Computed values

## Bi2Ca4O9 (P-3c1, #165)
r2SCAN results
vibrational entropy S_vib at T = 50 K: 20 J/(mol K)
vibrational entropy S_vib at T = 100 K: 75 J/(mol K)
vibrational entropy S_vib at T = 200 K: 204 J/(mol K)
vibrational entropy S_vib at T = 298 K: 315 J/(mol K)
vibrational entropy S_vib at T = 600 K: 548 J/(mol K)
vibrational entropy S_vib at T = 1000 K: 732 J/(mol K)

## Sr2MgPtO6 (R-3)
r2SCAN results
vibrational entropy S_vib at T = 50 K: 19 J/(mol K)
vibrational entropy S_vib at T = 100 K: 65 J/(mol K)
vibrational entropy S_vib at T = 200 K: 155 J/(mol K)
vibrational entropy S_vib at T = 298 K: 228 J/(mol K)
vibrational entropy S_vib at T = 600 K: 382 J/(mol K)
vibrational entropy S_vib at T = 1000 K: 505 J/(mol K)

## BaLa2Se4 (Cmcm, #63)
r2SCAN+rVV10 results
vibrational entropy S_vib at T = 50 K: 51.1 J/(mol K)
vibrational entropy S_vib at T = 100 K: 130.2 J/(mol K)
vibrational entropy S_vib at T = 200 K: 236.6 J/(mol K)
vibrational entropy S_vib at T = 298 K: 303.8 J/(mol K)
vibrational entropy S_vib at T = 600 K: 423.5 J/(mol K)
vibrational entropy S_vib at T = 1000 K: 512.4 J/(mol K)

## C7Y4 (P21/c, #14)
r2SCAN results
vibrational entropy S_vib at T = 50 K: 12 J/(mol K)
vibrational entropy S_vib at T = 100 K: 52 J/(mol K)
vibrational entropy S_vib at T = 200 K: 138 J/(mol K)
vibrational entropy S_vib at T = 298 K: 210 J/(mol K)
vibrational entropy S_vib at T = 600 K: 364 J/(mol K)
vibrational entropy S_vib at T = 1000 K: 493 J/(mol K)

## MnS3Sn (Pnma, #62)
r2SCAN+rVV10 results
vibrational entropy S_vib at T = 50 K: 20.0 J/(mol K)
vibrational entropy S_vib at T = 100 K: 53.0 J/(mol K)
vibrational entropy S_vib at T = 200 K: 113.0 J/(mol K)
vibrational entropy S_vib at T = 298 K: 156.5 J/(mol K)
vibrational entropy S_vib at T = 600 K: 239.5 J/(mol K)
vibrational entropy S_vib at T = 1000 K: 302.5 J/(mol K)

## SrAl2Te2Se2 (Cccm)
r2SCAN+rVV10 results
vibrational entropy S_vib at T = 50 K: 44.1 J/(mol K)
vibrational entropy S_vib at T = 100 K: 108.5 J/(mol K)
vibrational entropy S_vib at T = 200 K: 201.6 J/(mol K)
vibrational entropy S_vib at T = 298 K: 263.9 J/(mol K)
vibrational entropy S_vib at T = 600 K: 381.5 J/(mol K)
vibrational entropy S_vib at T = 1000 K: 469.7 J/(mol K)

## Al2Ca2O5 (Ima2, #46)
r2SCAN results
vibrational entropy S_vib at T = 50 K: 4.5 J/(mol K)
vibrational entropy S_vib at T = 100 K: 25.2 J/(mol K)
vibrational entropy S_vib at T = 200 K: 85.5 J/(mol K)
vibrational entropy S_vib at T = 298 K: 143.1 J/(mol K)
vibrational entropy S_vib at T = 600 K: 273.6 J/(mol K)
vibrational entropy S_vib at T = 1000 K: 381.6 J/(mol K)

## As2BaCaMg (Cmc21, #36)
r2SCAN+rVV10 results
vibrational entropy S_vib at T = 50 K: 22.0 J/(mol K)
vibrational entropy S_vib at T = 100 K: 66.0 J/(mol K)
vibrational entropy S_vib at T = 200 K: 135.0 J/(mol K)
vibrational entropy S_vib at T = 298 K: 181.0 J/(mol K)
vibrational entropy S_vib at T = 600 K: 265.5 J/(mol K)
vibrational entropy S_vib at T = 1000 K: 328.5 J/(mol K)

## C8H24Cl4N2Pb (Cmc21)
r2SCAN+rVV10 results
vibrational entropy S_vib at T = 50 K: 94 J/(mol K)
vibrational entropy S_vib at T = 100 K: 218 J/(mol K)
vibrational entropy S_vib at T = 200 K: 402 J/(mol K)
vibrational entropy S_vib at T = 298 K: 534 J/(mol K)
vibrational entropy S_vib at T = 600 K: 854 J/(mol K)
vibrational entropy S_vib at T = 1000 K: 1178 J/(mol K)

## AlCr4S8Zn (F-43m, #216)
r2SCAN results
vibrational entropy S_vib at T = 50 K: 17 J/(mol K)
vibrational entropy S_vib at T = 100 K: 78 J/(mol K)
vibrational entropy S_vib at T = 200 K: 223 J/(mol K)
vibrational entropy S_vib at T = 298 K: 337 J/(mol K)
vibrational entropy S_vib at T = 600 K: 564 J/(mol K)
vibrational entropy S_vib at T = 1000 K: 739 J/(mol K)

## BaO6Rh2 (P-31m, #162)
r2SCAN results
vibrational entropy S_vib at T = 50 K: 22.5 J/(mol K)
vibrational entropy S_vib at T = 100 K: 60.3 J/(mol K)
vibrational entropy S_vib at T = 200 K: 133.2 J/(mol K)
vibrational entropy S_vib at T = 298 K: 195.3 J/(mol K)
vibrational entropy S_vib at T = 600 K: 330.3 J/(mol K)
vibrational entropy S_vib at T = 1000 K: 440.1 J/(mol K)

## As7Mg6Ni16 (Fm-3m, #225)
r2SCAN results
vibrational entropy S_vib at T = 50 K: 61 J/(mol K)
vibrational entropy S_vib at T = 100 K: 261 J/(mol K)
vibrational entropy S_vib at T = 200 K: 632 J/(mol K)
vibrational entropy S_vib at T = 298 K: 890 J/(mol K)
vibrational entropy S_vib at T = 600 K: 1378 J/(mol K)
vibrational entropy S_vib at T = 1000 K: 1743 J/(mol K)

## Al2TeSe2 (I41md)
r2SCAN+rVV10 results
vibrational entropy S_vib at T = 50 K: 27.0 J/(mol K)
vibrational entropy S_vib at T = 100 K: 65.0 J/(mol K)
vibrational entropy S_vib at T = 200 K: 125.0 J/(mol K)
vibrational entropy S_vib at T = 298 K: 168.0 J/(mol K)
vibrational entropy S_vib at T = 600 K: 250.5 J/(mol K)
vibrational entropy S_vib at T = 1000 K: 313.0 J/(mol K)

## InNbO4 (C2/m, #12)
r2SCAN results
vibrational entropy S_vib at T = 50 K: 7.8 J/(mol K)
vibrational entropy S_vib at T = 100 K: 30.0 J/(mol K)
vibrational entropy S_vib at T = 200 K: 79.2 J/(mol K)
vibrational entropy S_vib at T = 298 K: 120.6 J/(mol K)
vibrational entropy S_vib at T = 600 K: 210.0 J/(mol K)
vibrational entropy S_vib at T = 1000 K: 282.6 J/(mol K)

## CuSc5Se8 (F-43m, #216)
r2SCAN results
vibrational entropy S_vib at T = 50 K: 56 J/(mol K)
vibrational entropy S_vib at T = 100 K: 172 J/(mol K)
vibrational entropy S_vib at T = 200 K: 363 J/(mol K)
vibrational entropy S_vib at T = 298 K: 490 J/(mol K)
vibrational entropy S_vib at T = 600 K: 727 J/(mol K)
vibrational entropy S_vib at T = 1000 K: 904 J/(mol K)

## ThWO4(TeO3) (P21/c)
r2SCAN results
vibrational entropy S_vib at T = 50 K: 23 J/(mol K)
vibrational entropy S_vib at T = 100 K: 67 J/(mol K)
vibrational entropy S_vib at T = 200 K: 151 J/(mol K)
vibrational entropy S_vib at T = 298 K: 220 J/(mol K)
vibrational entropy S_vib at T = 600 K: 368 J/(mol K)
vibrational entropy S_vib at T = 1000 K: 489 J/(mol K)

## BiIn3Na4S8 (R-3m, #166)
r2SCAN results
vibrational entropy S_vib at T = 50 K: 53 J/(mol K)
vibrational entropy S_vib at T = 100 K: 178 J/(mol K)
vibrational entropy S_vib at T = 200 K: 389 J/(mol K)
vibrational entropy S_vib at T = 298 K: 533 J/(mol K)
vibrational entropy S_vib at T = 600 K: 803 J/(mol K)
vibrational entropy S_vib at T = 1000 K: 1005 J/(mol K)

## Ag3CsGd2Te5 (Cmcm, #63)
r2SCAN+rVV10 results
vibrational entropy S_vib at T = 50 K: 114 J/(mol K)
vibrational entropy S_vib at T = 100 K: 255 J/(mol K)
vibrational entropy S_vib at T = 200 K: 430 J/(mol K)
vibrational entropy S_vib at T = 298 K: 537 J/(mol K)
vibrational entropy S_vib at T = 600 K: 727 J/(mol K)
vibrational entropy S_vib at T = 1000 K: 867 J/(mol K)

## La2Se3 (P21/m)
r2SCAN+rVV10 results
vibrational entropy S_vib at T = 50 K: 28.5 J/(mol K)
vibrational entropy S_vib at T = 100 K: 82.0 J/(mol K)
vibrational entropy S_vib at T = 200 K: 157.0 J/(mol K)
vibrational entropy S_vib at T = 298 K: 204.5 J/(mol K)
vibrational entropy S_vib at T = 600 K: 290.0 J/(mol K)
vibrational entropy S_vib at T = 1000 K: 353.5 J/(mol K)
measured: La2Se3 (cubic, I-43d): standard entropy = 202.2 J/(mol K) (298 K)

## AgGaSSe (I212121, #24)
r2SCAN results
vibrational entropy S_vib at T = 50 K: 28.0 J/(mol K)
vibrational entropy S_vib at T = 100 K: 62.8 J/(mol K)
vibrational entropy S_vib at T = 200 K: 115.2 J/(mol K)
vibrational entropy S_vib at T = 298 K: 151.2 J/(mol K)
vibrational entropy S_vib at T = 600 K: 218.4 J/(mol K)
vibrational entropy S_vib at T = 1000 K: 268.8 J/(mol K)

## Ruddlesden-Popper Al2O7Sm2Sr
r2SCAN results
vibrational entropy S_vib at T = 50 K: 13 J/(mol K)
vibrational entropy S_vib at T = 100 K: 54 J/(mol K)
vibrational entropy S_vib at T = 200 K: 145 J/(mol K)
vibrational entropy S_vib at T = 298 K: 227 J/(mol K)
vibrational entropy S_vib at T = 600 K: 406 J/(mol K)
vibrational entropy S_vib at T = 1000 K: 551 J/(mol K)

## BaO12Ru6 (P4/n, #85)
r2SCAN results
vibrational entropy S_vib at T = 50 K: 23 J/(mol K)
vibrational entropy S_vib at T = 100 K: 82 J/(mol K)
vibrational entropy S_vib at T = 200 K: 217 J/(mol K)
vibrational entropy S_vib at T = 298 K: 340 J/(mol K)
vibrational entropy S_vib at T = 600 K: 621 J/(mol K)
vibrational entropy S_vib at T = 1000 K: 853 J/(mol K)

## AsIrS4 (C2/m, #12)
r2SCAN+rVV10 results
vibrational entropy S_vib at T = 50 K: 9.6 J/(mol K)
vibrational entropy S_vib at T = 100 K: 35.4 J/(mol K)
vibrational entropy S_vib at T = 200 K: 96.6 J/(mol K)
vibrational entropy S_vib at T = 298 K: 145.2 J/(mol K)
vibrational entropy S_vib at T = 600 K: 243.0 J/(mol K)
vibrational entropy S_vib at T = 1000 K: 317.4 J/(mol K)

## B20 NiSi
r2SCAN results
vibrational entropy S_vib at T = 50 K: 2.6 J/(mol K)
vibrational entropy S_vib at T = 100 K: 12.6 J/(mol K)
vibrational entropy S_vib at T = 200 K: 34.2 J/(mol K)
vibrational entropy S_vib at T = 298 K: 51.0 J/(mol K)
vibrational entropy S_vib at T = 600 K: 83.6 J/(mol K)
vibrational entropy S_vib at T = 1000 K: 108.6 J/(mol K)
measured: NiSi (Pnma): standard entropy = 44.4 J/(mol K) (298 K)